At the r2SCAN meta-GGA level, CsBaPd6Si2 (space group P6/mmm) shows a unit cell volume of 245.7 Å³ and a number of formula units Z of 1. At the PET-MAD-S 1.6 (machine-learned potential) level, Hf₄TiC₂N₃ (space group R3m, #160) shows a unit cell volume (hexagonal axes) of 347.8 Å³, a number of formula units Z of 3 and a volume per atom of 11.59 Å³.